At the DFT-r2SCAN level, Ga5Ba (P6/mmm, No. 191) shows a convex hull distance ΔE_hull of 138 meV atom⁻¹, a cohesive energy E_c of 2.99 eV atom⁻¹, a DOS at E_F of 0.51 per eV per atom, a band value of the electronic specific heat coefficient of 7.26 mJ/(mol K²) and a mass density of 5.97 g cm⁻³. At the DFT-r2SCAN level, Y8SiSe3S4 (R-3m) shows a convex hull distance ΔE_hull of 11 meV atom⁻¹, a cohesive energy E_c of 5.61 eV atom⁻¹, a DOS at E_F of 0.38 per eV per atom, a band value of the electronic specific heat coefficient of 14.6 mJ/(mol K²) and a mass density of 5.05 g cm⁻³.